Computed values

Calculations on Rh2Co12NiPt [I4/mmm] with PET-OMat-S (machine-learned potential) yield a volume of the conventional unit cell (32 atoms) of 374.9 Å³ and a volume per atom of 11.72 Å³. Calculations on CuPN₂ [I4̄2d] with r²SCAN+rVV10 yield a volume of the conventional unit cell of 152.0 Å³ and a number of formula units Z of 4.